{"compound": "hexagonal MgB2", "system": "-1.5% uniaxial strain along [11-20], other dimensions held", "method": "r2SCAN meta-GGA", "theoretical band gap [eV]": 0.00, "lab value": "unstrained MgB2 (P6/mmm): band gap = 0 eV (a metal, no gap)"}